formula, space group, theory, density [g/cm³], mean distance to the nearest neighbour [Å], lattice constant a [Å], lattice constant b [Å], lattice constant c [Å], mean distance from Al to its 6 nearest neighbours [Å]
InAlY2I8, P-1, r²SCAN+rVV10, 4.463, 3.056, 8.101, 8.390, 8.842, 3.283